First-principles data

[LAK] Li4ClF3 (space group Pm-3m, no. 221) (remark: doubtful: the cell and its end members may not have kept one structure): energy of mixing ΔE_mix (reference states: LiCl and LiF, both in space group Fm-3m) = 186.8 meV/atom